Simulation summary

Sr2CoO4 (space group C2/m) was studied in r²SCAN+U, where its unscreened plasma frequency equals 1.77 eV, its rms electron group velocity at E_F equals 5.79 ×10⁵ m/s, its figure of merit ρ_0λ equals 90.2 ×10⁻¹⁶ Ω m², its ω_p,min equals 0.18 eV, its plasma frequency along the direction where it is highest equals 3.05 eV and its resistivity–mean free path product along the best axis equals 30.6 ×10⁻¹⁶ Ω m².

Within r²SCAN with HSE06 band edges, Y3Au2 on c-BN(110) (remark: this method failed its lab check) is found to have an n-SBH of 2.64 eV and a p-SBH of 3.14 eV.

In_i⁰ in In5As4Sb (space group Cm) (30-atom simulation cell) was studied in OFR2, where its computed ε(lowest unoccupied) − ε(highest occupied) equals 0.000 eV.

ScTiCo6 (space group Fm-3m) was studied in DFT-r2SCAN, where its largest local moment equals 1.45 Bohr magnetons, its magnetic polarization J equals 0.79 T and its absolute spin polarisation at the Fermi level equals 85 %.

B4N3P (space group Cm) was studied in vdW-DF2, where its hole effective mass (harmonic mean over directions) equals 0.372 m_0.

Cr_i in c-indium oxide was studied in DD-RSH-CAM, where its (+3/+6) level relative to the valence band maximum equals 0.07 eV and its (+3/+6) level's depth below the conduction band minimum equals 3.63 eV.

Ca3Zn3Al (space group Cmcm) was studied in DFT-r2SCAN, where its ε_2 at 0.5 eV excluding the intraband (Drude) term equals 79, its ε_2 at 0.75 eV excluding the intraband (Drude) term equals 57, its ε_2 at 1 eV excluding the intraband (Drude) term equals 38, its ε_2 at 1.25 eV excluding the intraband (Drude) term equals 28, its ε_2 at 1.5 eV excluding the intraband (Drude) term equals 27 and its ε_2 at 2 eV excluding the intraband (Drude) term equals 14.

Rb2Na2HfTe4 (space group C222) was studied in HISS, where its computed energy gap equals 3.1 eV.

Mn on Hf's site in Mg2HfO4 (space group C2/m) was studied in r²SCAN with HSE06 band edges (remark: further charges may be stable), where its number of singly occupied orbitals in the 0 charge state equals 3, its number of singly occupied orbitals in the -1 charge state equals 4 and its number of singly occupied orbitals in the -2 charge state equals 5.

LiSr3IrO6(010) surface (space group C2/c) (2 Sr termination above 2 O, from the bulk band edges) was studied in DFT-r2SCAN, where its E_vac − E_CBM equals 2.1 eV.

double perovskite Ba2ScTaO6 (space group Fm-3m) was studied in DFT-r2SCAN, where its band center of the strongest IR absorption equals 215 cm^-1, its IR intensity of the most intense mode equals 8792 km/mol, its IR intensity summed over all modes equals 13227 km/mol and its maximum polar-mode LO frequency ω_LO equals 693 cm^-1.

Within DFT-r2SCAN, Ba3Sn8Bi (space group P3m1) is found to have a Ba 5d contribution to N(E_F) in states per eV per Ba atom of 0.61, a Sn 5s contribution to N(E_F) in states per eV per Sn atom of 0.13, a Sn 5p contribution to N(E_F) in states per eV per Sn atom of 0.49, a Bi 6s contribution to N(E_F) in states per eV per Bi atom of 0.019 and a Bi 6p contribution to N(E_F) in states per eV per Bi atom of 1.12.

Within DFT-HSE06, C_N in non-crystalline Hf18.18N18.18O45.45Si18.18 (mean across sites) (remark: this method failed its lab check in oxides; a learned potential made the glass) is found to have a (0/+2) level relative to the valence band maximum of 1.49 eV, a (0/+2) level's depth below the conduction band minimum of 2.89 eV, a (-1/+1) level relative to the valence band maximum of 1.68 eV, a (-1/+1) level's depth below the conduction band minimum of 2.71 eV, a (-1/+2) level relative to the valence band maximum of 1.59 eV and a (-1/+2) level's depth below the conduction band minimum of 2.80 eV.

CaIrZn (space group Imma) was studied in DFT-r2SCAN (remark: metallic, and in good metals electrons carry most of the heat), where its Wiedemann–Franz electronic thermal conductivity at 300 K equals 9.4 W/(m K), its Pugh's ductility index (B/G) equals 2.52, its longitudinal speed of sound equals 4.31 km s⁻¹, its speed of sound (transverse waves) equals 2.20 km s⁻¹, its mean sound velocity v_m equals 2.46 km s⁻¹, its Θ_D equals 280 K and its lower limit of lattice thermal conductivity equals 0.71 W/(m K).

Within DFT-HSE06, CaVF5 (space group C2/c) is found to have a computed E_g^dir of 3.66 eV.

Within DFT-r2SCAN, LaPd6As4 (space group P-6m2) is found to have an unscreened plasma frequency of 3.32 eV, an rms electron group velocity at E_F of 3.93 ×10⁵ m/s, a figure of merit ρ_0λ of 19.0 ×10⁻¹⁶ Ω m², an ω_p,min of 2.84 eV, a plasma frequency along the direction where it is highest of 4.12 eV and a resistivity–mean free path product along the best axis of 13.4 ×10⁻¹⁶ Ω m².

HfFeCo2B (space group P4/mmm) was studied in DFT-r2SCAN, where its net magnetization equals 0.3 μ_B/atom.

Within r²SCAN+rVV10 with HSE06 band edges, BeSe (110) with an AlTi4N3 (0001) overlayer (remark: this method failed a lab check: a barrier's change between two metals on one substrate) is found to have an n-SBH of 0.865 eV and a p-SBH of 2.47 eV.

Within DFT-HSE06, a neutral H interstitial in CsCuF3 (space group I4/mcm) (30-atom cell) is found to have an electronic DOS in a window of about ±0.4 eV centered on the Fermi energy of 0.162 states/eV per atom.

α-silver gallium oxide (space group R-3m) (+4.5% shear deformation between [11-20] and [0001]) was studied in DFT-HSE06, where its lowest optical phonon frequency at Γ (imaginary shown as negative) equals 79.68 cm^-1.

N_i⁰ in Mn6N (space group C2/m) (28-atom simulation cell) was studied in SCAN, where its electronic DOS in a window of about ±0.4 eV centered on the Fermi energy equals 1.115 states/eV per atom.

PtCo2Rh3Al6 (space group Cmmm) was studied in GAM, where its electronic DOS in a window of about ±0.4 eV centered on the Fermi energy equals 0.387 states/eV per atom, its spin polarization near E_F equals 21.78 % and its maximum local spin moment equals 0.739 Bohr magnetons.

Within r²SCAN and r²SCAN+rVV10, MgHg3S4 (space group P-43m) (remark: signs depend on the cell's orientation) is found to have a Pockels coefficient r41 of -11.0 pm/V.

InB4N5 (space group I-4) was studied in GFN1-xTB (tight binding) (remark: without LO-TO splitting), where its highest phonon wavenumber at q = 0 (without LO–TO splitting) equals 898 cm^-1.

Within DFT-r2SCAN, Co2NbGa(111) surface (space group Fm-3m) (Nb termination above Co) is found to have a work function φ of 3.1 eV.

Ti3Mo3Au2 (space group R32) was studied in PET-MAD-S 1.6 (machine-learned potential), where its lowest optical phonon frequency at Γ (imaginary shown as negative) equals 83.60 cm^-1.

CoPO4 (space group Pca21) was studied in r²SCAN+U, where its enthalpy of formation equals -1.9 eV/atom.

Within DFT-r2SCAN, CoIn2 (space group P4/mmm) is found to have an average Co Bader charge of -0.31 e and an average In Bader charge of 0.16 e.

SrRh2Si2 (space group Fddd) was studied in DFT-r2SCAN, where its real part ε_1 of the complex permittivity for 633 nm light equals -0.54 and its imaginary relative permittivity (2nk) at 633 nm equals 8.6.

Within DFT-r2SCAN, BaB2S4 (space group P2_1/c) (T = 600 K) is found to have a median phonon MFP for thermal transport of 12 nm, a median velocity of the phonons responsible for heat conduction of 2.2 km s⁻¹ and a thermal-conductivity-weighted median phonon lifetime of 5.7 ps.

Ni7Ir3 (space group C2/m) was studied in DFT-r2SCAN, where its Ni 3d contribution to N(E_F) in states per eV per Ni atom equals 1.17 and its Ir 5d contribution to N(E_F) in states per eV per Ir atom equals 1.09.

Y5Sc3As2P6 (space group R-3m) was studied in BEEF-vdW (remark: doubtful: it includes the strain energy of another functional's geometry), where its enthalpy of formation equals -1.5 eV/atom.